With first-order quasi-harmonic phonons in HSE06 (with r²SCAN's k-mesh correction), we obtain for intermetallic CaNi₂Al (P6₃/mmc, hexagonal) a mean linear thermal expansivity αV/3 at 300 K from HSE06 of 12.02 ppm/°C, a linear expansion coefficient α averaged over 300–1000 K with the HSE06 hybrid functional of 12.7 ppm/°C, a thermodynamic Grüneisen parameter at 300 K calculated with the HSE06 hybrid functional of 1.04, a (∂P/∂T)_V at 300 K (HSE06) of 2.24 MPa/K, a Reuss bulk modulus BR at 300 K (HSE06) of 61.3 GPa and a Cp(300 K) from HSE06 of 94.8 J/(mol K).